Simulation summary

- Sm3CuSiS7 (space group #173): r2SCANh (remark: 4f moments left out) magnetization M 0.00 μB/atom
- Ta4VN5 (space group #187): r2SCAN meta-GGA magnetization M 0.00 μB/atom
- KZn4As3 (space group #63): r2SCAN meta-GGA magnetization M 0.00 μB/atom
- BaPd2Ga2 (space group #139): r2SCAN meta-GGA magnetization M 0.00 μB/atom
- Ba2AgNiO4 (space group #65): r2SCAN meta-GGA magnetization M 0.00 μB/atom
- Mg(NH2)2 (space group Ibam): r2SCAN+D3 magnetization M 0.00 μB/atom
- KN3 (space group #166): DFT (PBE) magnetization M 0.00 μB/atom
- BeBP2 (space group #115): r2SCAN meta-GGA magnetization M 0.00 μB/atom
- Zr2VIr5B2 (space group P4/mbm): DFT (PBE) magnetization M 0.00 μB/atom
- HgAu2SiTe4 (space group #121): r2SCAN+rVV10 magnetization M 0.00 μB/atom
- CoFeS2 (space group #160): r2SCAN meta-GGA magnetization M 0.00 μB/atom
- Sb (space group #164): r2SCAN+rVV10 magnetization M 0.00 μB/atom
- Bi2HgTe3 (space group P-3m1): r2SCAN meta-GGA magnetization M 0.00 μB/atom
- Rb2CuAuCl6 (space group #139): r2SCAN+rVV10 magnetization M 0.00 μB/atom
- cubic LuCu5: r2SCAN meta-GGA magnetization M 0.00 μB/atom
- ScAgHg2 (space group #225): DFT (PBEsol) magnetization M 0.00 μB/atom
- Ni5O3(OH)4 (space group C2): r2SCAN meta-GGA magnetization M 0.00 μB/atom
- SrSO4 (space group #14): r2SCAN+rVV10 magnetization M 0.00 μB/atom
- LaFeSi (space group #129): DFT (PBE) magnetization M 0.00 μB/atom
- Lu3Ta2O9(OH) (space group #7): r2SCANh magnetization M 0.00 μB/atom
- Tl3Zn2F7 (space group Cmmm): r2SCAN meta-GGA magnetization M 0.00 μB/atom
- NaCoO2 (space group #122): r2SCAN+U magnetization M 0.00 μB/atom
- Ca2TiRuO6 (space group #14): r2SCAN meta-GGA magnetization M 0.20 μB/atom
- Pd2P2O7 (space group P-31m): r2SCAN meta-GGA magnetization M 0.00 μB/atom
- EuBi2O4Cl (space group P4/mmm): DFT (PBE) magnetization M 0.00 μB/atom
- HgCo2O4 (space group #11): r2SCAN+U magnetization M 0.00 μB/atom
- C4N4S4 (space group C2/m): HSE06+D3 magnetization M 0.00 μB/atom
- Ni9Sn (space group #65): r2SCAN meta-GGA (remark: the magnetic order is undecided) magnetization M 0.52 μB/atom
- CuCdBr3 (space group #9): r2SCAN+rVV10 magnetization M 0.00 μB/atom
- Li3Pt2H12 (space group #115): r2SCAN meta-GGA magnetization M 0.00 μB/atom
- EuNi2Ge2 (space group I4/mmm): r2SCAN meta-GGA magnetization M 0.00 μB/atom
- SrLu2PtO5 (space group P4212): r2SCAN+rVV10 magnetization M 0.00 μB/atom